Computed values

Formula & Space group & Case & Theory & Remark & Result \\
\hline
trigonal RbLiZrF$_{6}$ & P312, No. 149 & - & DD-r2SCANH+SOC & - & computed smallest valence-to-conduction band gap at the same k-point 13.48 eV \\
CrFe3Rh4 & P4/mmm & - & r2SCAN & - & n(Cr 3d) per atom summed over filled states 4.9; mean energy of the filled chromium 3d states measured from the Fermi level -2.00 eV; n(Fe 3d) per atom summed over filled states 6.4; mean energy of the filled iron 3d states measured from the Fermi level -4.00 eV; n(Rh 4d) per atom summed over filled states 8.4; mean energy of the filled rhodium 4d states measured from the Fermi level -3.14 eV \\
tetragonal NiCoMoS$_{4}$ & P-4m2, No. 115 & - & r2SCAN+rVV10 & - & mass per unit volume 5.26 g/cm³; decomposition energy ΔE$_{d}$ (compound minus competing phases) 43 meV atom⁻¹; E$_{coh}$ 4.70 eV atom⁻¹; DOS at E$_{F}$ 0.43 per eV per atom \\
PrFe4P12 & Im-3 & - & B3LYP & 4f moments left out & spin magnetic moment μ$_{S}$ on the iron atom 0.11 Bohr magnetons \\
rhombohedral Ba$_{2}$CaV$_{2}$O$_{8}$ & R-3m, No. 166 & - & AK13 & doubtful & directionally averaged hole effective mass (harmonic mean) 2.773 m0 \\
tetragonal TaNi$_{5}$Cu$_{2}$ & I4/mmm, No. 139 & - & r2SCAN & - & formation energy per atom -0.1 eV atom⁻¹ \\
triclinic CsGeTaS$_{5}$ & P-1, No. 2 & under 1 GPa & r2SCAN & doubtful & directionally averaged hole effective mass (harmonic mean) 0.689 m0 \\
monoclinic MnAmOTe$_{2}$ & C2/m, No. 12 & - & r2SCAN & - & Mn–O nearest-neighbor distance 2.01 Å; Am–O nearest-neighbor distance 2.37 Å; Mn–Te nearest-neighbor distance 2.71 Å \\
InGaAs2 & - & F migration by the interstitial mechanism, ordered zinc-blende, charge -1 & RPA+ on HSE06's orbitals & The lowest form's or the saddle's largest moves, in the smaller cell and then in HSE06, add up to over 0.8 Å, so HSE06's value is less sure; The program warned of gap_may_close; not checked against measurements & energy barrier for diffusion within the (0 0 1) plane 0.69 eV \\
orthorhombic ScPt$_{3}$In$_{2}$ & Cmmm, No. 65 & - & r2SCAN & - & C$_{abs}$/V of a small sphere in water (400–700 nm) 16 μm²/μm³; C$_{abs}$/V of a small sphere in water (700–1350 nm) 5.0 μm²/μm³ \\
CaSi2O5 & P-1 & O vacancy, site 2i at 0.07 0.2 0.39 & r2SCAN with HSE06 band edges & - & unpaired electron number in the q = +2 state 0.00; unpaired electron number in the q = 0 state 0.00; unpaired electron number in the q = -1 state 1; unpaired electron number in the q = -2 state 0.00 \\
rhombohedral ordered ZnIn$_{0.5}$Al$_{0.5}$ & R-3m, No. 166 & - & r2SCAN & - & Fermi-level density of states 0.27 per eV per atom \\
monoclinic LaCoC$_{2}$ & Cc, No. 9 & - & r2SCAN + SOC & The undoped crystal's own electrons and holes change the coefficient by 10 μV/K or more up to 10²⁰ per cm³ at 300 K, up to 10²¹ at 600 K and up to 10²¹ at 900 K, and the second set's often at heavier doping and lower temperature too. Those values, of which some even have their sign reversed, hang on the gap, and on giving electrons and holes the same relaxation time. r2SCAN usually makes a gap too narrow. HSE06 gives these bands a gap of 0.31 eV & intrinsic carrier concentration n$_{i}$ at T = 300 K 7.1e+19 cm^-3; intrinsic carrier concentration n$_{i}$ at T = 600 K 2.4e+20 cm^-3; intrinsic carrier concentration n$_{i}$ at T = 900 K 4.9e+20 cm^-3 \\
hexagonal Zr$_{2}$Nb$_{3}$Ru & P6$_{3}$/mmc, No. 194 & - & r2SCAN & - & stiffness matrix element C$_{11}$ 241 GPa; stiffness matrix element C$_{12}$ 112 GPa; stiffness matrix element C$_{13}$ 128 GPa; stiffness matrix element C$_{33}$ 262 GPa; stiffness matrix element C$_{44}$ 48.4 GPa \\
orthorhombic Rb$_{2}$PtSe$_{2}$ & Immm, No. 71 & - & r2SCAN+rVV10 & - & n(Rb 4p) per atom summed over filled states 6.0; mean energy of the filled rubidium 4p states measured from the valence band edge -11.46 eV; n(Pt 5d) per atom summed over filled states 8.8; mean energy of the filled platinum 5d states measured from the valence band edge -2.54 eV; n(Se 4p) per atom summed over filled states 4.8; mean energy of the filled selenium 4p states measured from the valence band edge -2.66 eV \\
tetragonal Li$_{6}$BeZrF$_{12}$ & I4$_{1}$/amd, No. 141 & - & r2SCAN & - & n(Zr 4d) per atom summed over filled states 1.5; mean energy of the filled zirconium 4d states measured from the valence band edge -2.68 eV; n(F 2p) per atom summed over filled states 5.7; mean energy of the filled fluorine 2p states measured from the valence band edge -1.34 eV \\